Computed values

* Ag2MnPuO6 (P-1, #2): r2SCAN+U electrons per atom (filled shells, Ag 4d) 9.8, band centre from the valence band top (filled shells, Ag 4d) -1.85 eV, electrons per atom (filled shells, Mn 3d) 4.9, band centre from the valence band top (filled shells, Mn 3d) -3.80 eV, electrons per atom (filled shells, Pu 6d) 1.7, band centre from the valence band top (filled shells, Pu 6d) -4.51 eV
* MnFeGaO4 (Imma): HSE06 largest atomic moment 4.03 μB, magnetisation 0.00 T, lead of parallel spins over the best other order -115 meV per magnetic atom [observed: MnFeGaO4 (spinel, Fd-3m): saturation moment per atom = 0.0786 μB (slowly cooled)]
* Sr2HgI4 (R-3m, #166): r2SCAN+rVV10 lowest optical phonon at the zone centre (negative if imaginary) 16.56 cm⁻¹
* NiTi4(PO4)6 (R-3, #148): r2SCAN+U highest phonon frequency 1293 cm-1, highest longitudinal phonon frequency at gamma 1289 cm-1, mean phonon frequency 505 cm-1, Debye temperature of the mean phonon frequency 969 K, widest phonon gap 246 cm-1, zero point energy 93.9 meV/atom
* 1L-CF/1L-WSi2N4: r2SCAN+rVV10 with HSE06 band edges electron barrier from the lower sheet into the upper -1.20 eV
* Ta2Nb2AsN3 (Pmm2), +1.6% biaxial strain in the (001) plane, other dimensions held: r2SCAN energy relative to the unstrained cell 13.22 meV/atom, mean in-plane stress, positive in tension 10.29 GPa
* MgIr8 (100) surface (I4/mmm, #139), 8.2 Å thick layer: HSEsol calculated band gap 0.00 eV
* Hf2Ru (P4/mmm, #123), lattice fixed to that of Ta2Ru: HSE06 calculated band gap 0.00 eV